Hg4SSe2Te in P-4m2 | Stillinger-Weber (force field) | volume of the unit cell: 228.9 Å³ | number of formula units Z: 1 | volume per atom: 28.62 Å³
Cu3NbSe2S2 in Cmm2 | DFT-r2SCAN | volume of the unit cell (16 atoms): 346.2 Å³
SrCaPt3O8 in R3m | PET-OMAD-S (machine-learned potential) | volume of the unit cell (hexagonal axes, 39 atoms): 529.5 Å³
KBaB5O9 in P21/c | DFT-r2SCAN | volume of the unit cell: 797.4 Å³ | number of formula units Z: 4
LaAsTe3 in P21/m | MACE-MPA-0 (machine-learned potential) (remark: doubtful: it relaxed to a cell whose proportions differ from the given one's by over 8%) | volume of the unit cell (Z = 2): 309.6 Å³ | volume per atom: 30.96 Å³
Co2Ru2Ir5 in P-1 | DFT-r2SCAN | volume of the unit cell: 120.5 Å³ | number of atoms in the cell: 9
Ni3(BO3)2 kotoite | PBE0 | volume of the unit cell: 200.0 Å³ | number of formula units Z: 2 | volume per atom: 9.090 Å³
tetragonal PbTiO3 in P4mm | DFT-r2SCAN | volume of the unit cell: 65.25 Å³ | number of atoms in the cell: 5
Sc2S in P63mc | MS-B86bl | volume of the unit cell: 126.7 Å³ | number of formula units Z: 2
Cu8HgCd15In7BS32 in P1 | r2SCANh | volume of the unit cell: 1450 Å³ | number of formula units Z: 1
ScZr2N3 in I4/mmm | DFT-r2SCAN | volume of the unit cell: 141.8 Å³ | number of atoms in the cell: 12
Cs2Ta3ReO12 in R3m | DFT-r2SCAN | volume of the unit cell (hexagonal axes, Z = 3): 852.7 Å³
Sr2InIrO6 in C2/m | DFT-r2SCAN | volume of the unit cell: 262.6 Å³ | number of formula units Z: 2 | volume per atom: 13.13 Å³
TbBiCu2O2S2 in P4mm | DFT-HSE06 | volume of the unit cell (8 atoms): 125.4 Å³
CsTaP2O8 in C2/m | DFT-r2SCAN | volume of the unit cell (Z = 2): 404.7 Å³
Rb2Cu3AcF12 in R-3m | DFT-r2SCAN | volume of the unit cell (hexagonal axes, 54 atoms): 814.3 Å³
Na2N2C2SO in Pm | MACE-MPA-0+D3(BJ) (machine-learned potential) | volume of the unit cell (8 atoms): 142.1 Å³ | volume per atom: 17.76 Å³
YAG (Y3Al5O12) in Ia-3d | DFT-PBEsol | volume of the unit cell: 1726 Å³ | number of atoms in the cell: 160
vysotskite (PdS) | DFT-r2SCAN | volume of the unit cell (16 atoms): 278.1 Å³
LaY2Al6 in P6/mmm | DFT-r2SCAN | volume of the unit cell: 199.3 Å³ | number of atoms in the cell: 9
V6C3B in R3 | DFT-PBEsol | volume of the unit cell (hexagonal axes, Z = 3): 305.9 Å³
Tl2TiF6 in P-3m1 | DFT-r2SCAN | volume of the unit cell (9 atoms): 144.2 Å³
CuHgInTe3 in Cm | vdW-DF-cx | volume of the unit cell: 386.9 Å³ | number of formula units Z: 2
Ni2PdSe2 in I4/mmm | DFT-r2SCAN | volume of the unit cell (40 atoms): 626.0 Å³
HfZrO4 in P4/mmm | MACE-MPA-0 (machine-learned potential) | volume of the unit cell: 66.98 Å³ | number of atoms in the cell: 6
ZnSnO2 in P4mm | DFT (LDA) | volume of the unit cell: 62.38 Å³ | number of atoms in the cell: 4
ordered Mg0.25Cd0.75S in P-43m | DFT-PBEsol | volume of the unit cell (8 atoms): 193.6 Å³
MnPtSb in F-43m | DFT-PBE | volume of the unit cell (12 atoms): 241.7 Å³
Al3PAs2 in Imm2 | DFT-PBE | volume of the unit cell (12 atoms): 271.8 Å³
Nb5GaB2 in I4/mcm | DFT-r2SCAN | volume of the unit cell: 464.3 Å³ | number of atoms in the cell: 32 | volume per atom: 14.51 Å³
Pb2P2S6 in P21/c | r2SCAN+rVV10 | volume of the unit cell (Z = 2): 464.2 Å³
Sc2Mn12P7 in P-6 | DFT-r2SCAN | volume of the unit cell (21 atoms): 274.1 Å³